Calculated properties

BaSrVF6 (space group P-31c, trigonal) | HSE06 | highest V on-site moment magnitude within atom-centered spheres 2.29 μB
SrCr3O(PO4)3 (space group P2_1/m, monoclinic) | HSE06 | highest Cr on-site moment magnitude within atom-centered spheres 2.48 μB
C10H9ClCuN2O5 (space group C2/m, monoclinic) | HSE06 | highest Cu on-site moment magnitude within atom-centered spheres 0.73 μB
Sr4CrRe2O12 (space group R-3m, rhombohedral) | HSE06 | highest Cr on-site moment magnitude within atom-centered spheres 2.36 μB | highest Re on-site moment magnitude within atom-centered spheres 0.21 μB
Na3MoCl6 (space group P-31c) | HSE06 | highest Mo on-site moment magnitude within atom-centered spheres 2.13 μB
Li5ThO5 (space group C2/m, monoclinic) | HSE06 | highest O on-site moment magnitude within atom-centered spheres 0.39 μB
FrVI3 (space group P6_3/mmc, hexagonal) | HSE06 | highest V on-site moment magnitude within atom-centered spheres 2.67 μB
Ca2WMoO6 (space group P2_1/c, monoclinic) | HSE06 | highest Mo on-site moment magnitude within atom-centered spheres 1.64 μB | highest W on-site moment magnitude within atom-centered spheres 0.41 μB